SrAg2SnS4 (I222) / HSE / unit-cell edge length a 6.893 Å / length of lattice vector b 7.224 Å / lattice parameter c 7.812 Å / ρ 4.699 g cm⁻³ / ⟨d$_{NN}$⟩ 2.512 Å / d$_{min}$(Sr–first shell) 3.179 Å
beta-O$_2$Pb (P4$_2$/mnm) / rVV10 / unit-cell edge length a 5.077 Å / lattice parameter c 3.500 Å; vs measured: a = 4.946, c = 3.379 Å (rutile)